crystal, symmetry, functional, result
Mo3W2, #12, PET-OMat-S (machine-learned potential), unit cell volume (10 atoms) 159.4 Å³
PdPtSi2, #11, DFT (PBE), unit cell volume 122.2 Å³; number of atoms in the cell 8
TaZr3N4, R-3m, PET-OMat-S (machine-learned potential), cell volume V (hexagonal axes) 282.1 Å³; number of atoms in the cell 24
Ga2Ni2V, #164, DFT (PBEsol), cell volume 67.05 Å³; number of atoms in the cell 5